Computed values

When Co<sub>3</sub>Be<sub>7</sub>Si<sub>2</sub> in I4/mmm is calculated with r²SCAN, the bulk modulus is 179 GPa.
When CrTiN<sub>2</sub> in Imm2 is calculated with GGA-PBE, the bulk modulus is 303 GPa.
When rock-salt RbCl in Fm-3m (at 1 GPa) is calculated with GGA-PBEsol, the bulk modulus is 22 GPa. Experimentally, RbCl (rocksalt, Fm-3m) at ambient pressure has a bulk modulus of 15.6 GPa (293 K).
When Rh<sub>2</sub>CuAl in Pmm2 is calculated with MACE-MPA-0 (machine-learned potential), the bulk modulus is 183 GPa.
When Hf<sub>2</sub>NbCN<sub>2</sub> in P3m1 is calculated with r²SCAN, the bulk modulus is 273 GPa.
When BaTa<sub>2</sub>Se<sub>3</sub>S in Cmm2 is calculated with r2SCAN+rVV10, the bulk modulus is 75 GPa.
When Pd<sub>7</sub>Ga<sub>2</sub> in C2/m is calculated with GGA-PBE, the bulk modulus is 161 GPa.
We ran r²SCAN on Heusler Ru<sub>2</sub>NbGa and found that its bulk modulus is 252 GPa.